Calculated properties

[r2SCAN+rVV10] monoclinic Pd2Ir2S5 (Pc): unit-cell volume (Z = 4) = 606.6 Å³, volume per atom = 16.85 Å³
[PBEsol+U] tetragonal PrAgAl3 (I4mm) (remark: doubtful: the cell isn't fully relaxed): unit-cell volume = 200.5 Å³, number of formula units Z = 2
[r2SCAN+U] triclinic Li2USnCl8 (P-1): unit-cell volume = 340.9 Å³, number of atoms in the cell = 12, volume per atom = 28.41 Å³
[r²SCAN] hexagonal RbY2TlSe4 (P-6m2): unit-cell volume = 239.2 Å³, number of formula units Z = 1